Computed values

Task: estimate the GGA-PBEsol result for CoAl2 in P-3m1.
Answer: total spin moment 0.43 μB per formula unit

Q: What does r²SCAN give for NdNi2As2 in P4/nmm, no. 129 (remark: 4f moments left out)?
A: The total spin moment is 0.00 μB per formula unit.

Task: estimate the r²SCAN result for Mn3NiV8O16 in Cm, no. 8 (remark: another spin order may be lower).
Answer: total spin moment per formula unit 2.97 μB

Task: estimate the r²SCAN result for Ra2BiPaO6 in I4/m, no. 87.
Answer: net magnetic moment 0.00 μB per formula unit

Q: What does r²SCAN give for TiCoNiAl in P4mm, no. 99 (remark: another spin order may be lower)?
A: The net magnetic moment is 1.30 μB/formula unit.

Task: estimate the r²SCAN result for KZnSb in P6_3/mmc, no. 194.
Answer: total magnetic moment per formula unit 0.00 μB

Task: estimate the r²SCAN result for MgTa3H5 in Cm, no. 8.
Answer: total magnetic moment per formula unit 0.00 μB

Q: What does r²SCAN give for ZnGe3AsF in Imma, no. 74?
A: The net moment is 0.00 μB/formula unit.

Task: estimate the DFT-LDA result for UAu2Ge2 in I4/mmm, no. 139 (remark: not the ground state).
Answer: total spin moment per formula unit 2.66 μB

Q: What does r²SCAN give for Y4AlSe3 in Pm-3m, no. 221?
A: The total magnetic moment per formula unit is 0.00 μ_B.

Task: estimate the GGA-PBE result for Tm2Pt in Pnma, no. 62 (remark: 4f moments left out).
Answer: magnetic moment 0.00 μB per formula unit

Task: estimate the r²SCAN result for Sr6Ac2O9 in P-31m, no. 162.
Answer: net moment 0.00 μB/formula unit

Task: estimate the r²SCAN result for CaNi4CuSi3 in Cmcm.
Answer: total spin moment 0.00 μB per formula unit

Task: estimate the r²SCAN result for Eu(OH)Cl in P6_3mc, no. 186.
Answer: total spin moment 7.0 μB/formula unit

Q: What does r²SCAN give for Rb3As in P63/mmc?
A: The net moment per formula unit is 0.00 μB.

Q: What does r2SCAN+U give for Fe4GeO8 in P-6m2, no. 187?
A: The net magnetic moment is 0.00 μB per formula unit.

Q: What does r²SCAN give for Pd4Si in Cmmm, no. 65?
A: The total magnetic moment per formula unit is 0.00 μB.

Q: What does r2SCAN+U give for Rb2Cu9CdV6O26 in Pm, no. 6 (remark: the magnetic order is undecided)?
A: The magnetic moment is 1.00 μB per formula unit.

Task: estimate the r²SCAN result for Zr3Fe5Al in C2/m, no. 12.
Answer: total spin moment 7.73 μB/formula unit

Task: estimate the r²SCAN result for MnFeAl2 in I4/mmm.
Answer: net moment per formula unit 0.00 μB

Task: estimate the GGA-PBE result for Ni3RhBe4 in Im-3m, no. 229.
Answer: net magnetic moment 0.00 μB/formula unit

Q: What does r2SCAN+rVV10 give for Na3Cr2SbTe6 in C2/m?
A: The total spin moment per formula unit is 6.0 μB.

Q: What does r²SCAN give for Rh5AgSn2 in I41/amd?
A: The total magnetic moment is 0.00 μB per formula unit.

Q: What does r²SCAN give for Pr2RuZn4 in P4/nmm, no. 129 (remark: 4f moments left out)?
A: The magnetic moment is 0.00 μB per formula unit.